{"formula": "Ba3SrTa2O9", "sg": "P63/m", "xc": "DD-PBE0+SOC", "calculated bandgap [eV]": 6.6}
{"formula": "Nb3B4", "sg": "Immm", "xc": "r²SCAN", "unscreened Drude plasma frequency ħω_p [eV]": 5.84, "lowest bare plasma energy over all polarisations [eV]": 5.47, "lowest plasmon excitation energy [eV]": 23.01, "percentage of solar radiation absorbed by an opaque slab [%]": 40, "visible transmittance T_vis at a film thickness of 10 nm [%]": 24, "width of the hyperbolic region [eV]": 0.00}
{"formula": "BaGe4O9 (barium tetragermanate)", "sg": "P321", "xc": "r²SCAN", "remark": "signs depend on the cell's orientation", "r11 Pockels coefficient [pm/V]": 0.40, "r41 Pockels coefficient [pm/V]": 0.29}
{"formula": "Zn5LiF12", "sg": "Cmmm", "xc": "r²SCAN", "calculated energy gap Eg in the insulating spin channel [eV]": 5.24}